Computed values

compound  space group  theory  result
LiAcTi2O6  R3  DFT (r2SCAN)  cell volume V (hexagonal axes, Z = 3) 357.0 Å³
Ti2MnRh2CuAl2  P-4m2, tetragonal  DFT (r2SCAN)  unit cell volume 107.8 Å³; number of atoms in the cell 8
Ca3Mg3Zn2 intermetallic  P-62m, hexagonal  DFT (r2SCAN)  volume of the conventional unit cell (8 atoms) 215.0 Å³
Sc3Pd2Cu intermetallic  P4/mmm, tetragonal  vdW-DF3-opt1  volume of the conventional unit cell (Z = 1) 102.8 Å³
barium lanthanum yttrium oxide (Ba3LaY3O9)  R3, rhombohedral  SevenNet-l3i5 (machine-learned potential)  volume of the unit cell (hexagonal axes) 876.7 Å³; number of atoms in the cell 48
SnGeTe3  P-31m, trigonal  rev-vdW-DF2  unit-cell volume 317.1 Å³; number of atoms in the cell 10; volume per atom 31.71 Å³
Mn4Co4Si3Ge  Pm, monoclinic  DFT (r2SCAN)  volume of the unit cell 147.2 Å³; number of formula units Z 1
LiAl4O5(OH)3  R3m  DFT (r2SCAN)  volume of the unit cell (hexagonal axes, 48 atoms) 373.0 Å³